First-principles data

We ran HSE on In₃Sn (space group I4/mmm) (remark: doubtful: it relaxed to a cell whose proportions differ from the given one's by over 8%) and found that its volume of the conventional unit cell (8 atoms) is 215.8 Å³. We ran PBE0 on Li₂MgCl₂Br₂ (space group Cmmm) and found that its volume of the conventional unit cell is 301.7 Å³, its number of atoms in the cell is 14 and its volume per atom is 21.55 Å³.